Calculated properties

Crystal & Symmetry & Method & Result \\
\hline
CoCuF6 & P-1 & r2SCAN+U & first-neighbor distance r(Cu–F) 1.88 angstrom; first-neighbor distance r(Co–F) 1.89 angstrom \\
NiCoCa & Imma & r2SCAN & shortest Co–Co distance 2.44 angstrom; first-neighbor distance r(Co–Ni) 2.56 angstrom; first-neighbor distance r(Ca–Ni) 2.91 angstrom \\